| Compound | Symmetry | Method | Remark | Result |
|---|---|---|---|---|
| MgAu2ZnSn | P3m1 | r²SCAN+SOC | - | volume 20 Å³ per atom |
| Li3ReH8 | I-42m | r2SCAN | - | electron mass (in the ab plane) 1.3 m_e; electron mass (along c) 0.94 m_e |
| VB2(10-11) [P6/mmm]/MoO3(100) [Pnma] Schottky contact | - | r²SCAN+rVV10 with HSE06 band edges | this method failed a lab check: a barrier's change between two metals on one substrate | electron barrier 0.23 eV; hole barrier 2.98 eV |
| LaMgNiIn3 | Pmma | r2SCAN | - | states at the Fermi level per eV per atom of its element (La 5d) 0.40; states at the Fermi level per eV per atom of its element (La 4f) 0.068; states at the Fermi level per eV per atom of its element (Ni 3d) 0.35; states at the Fermi level per eV per atom of its element (In 5s) 0.061; states at the Fermi level per eV per atom of its element (In 5p) 0.17 |